formula; symmetry; theory; result
Mg3Ga6Al; Immm; r²SCAN; "elastic modulus c44 4.5 GPa; elastic modulus c55 12.4 GPa; elastic modulus c66 23.8 GPa"
AgGaBr2I2; P1; evGW0@r²SCAN; calculated bandgap energy 4.8 eV